DFT results

With GFN1-xTB (tight binding), we obtain for Co2NiSi6 (space group I4/mmm) a volume of the unit cell of 251.8 Å³ and a number of formula units Z of 2. With DFT-PBEsol, we obtain for MgZrRuRh (space group P4mm) a volume of the unit cell of 63.58 Å³, a number of atoms in the cell of 4 and a volume per atom of 15.89 Å³. With DFT-r2SCAN, we obtain for Al1 Li8 (space group I4/mmm, no. 139) a volume of the unit cell (18 atoms) of 341.9 Å³. Calculations on Sn5Cu3O8 (space group P4mm) with rVV10 yield a volume of the unit cell (16 atoms) of 267.8 Å³.